Li2PtIn (F-43m) by DFT-PBEsol => unit cell volume (Z = 4) 248.8 Å³
HfN4Si2 (P2_1/m) by GFN1-xTB (tight binding) => unit cell volume 179.6 Å³, number of formula units Z 2
C2STi5 (P6_3/mmc) by DFT-r2SCAN => unit cell volume 216.3 Å³, number of atoms in the cell 16, volume per atom 13.52 Å³
SbVZr (I4/mmm) by DFT-r2SCAN => unit cell volume 234.1 Å³, number of atoms in the cell 12, volume per atom 19.51 Å³